| Compound | Symmetry | System | Method | Remark | Result |
|---|---|---|---|---|---|
| α-gallium(III) nitride | - | carbon replacing gallium next to sulfur replacing nitrogen | HSE06 hybrid DFT | shallow levels aren't counted | highest stable charge 2 e |
| SrCaIr2Fe2Ge4 | C222 | - | DFT-LDA | doubtful: it includes the strain energy of another functional's geometry | energy of formation -0.49 eV per atom |
| LaMg2Ni2(100) | C2/m | top layer a half layer of La, then Mg | r2SCAN meta-GGA | - | tensile surface stress averaged over directions 0.7 N/m |
| Cd2Zn3Se5 | I-4m2 | +2.4% biaxial strain in the (001) plane | r2SCAN meta-GGA | - | mean electron mass 0.11 electron masses |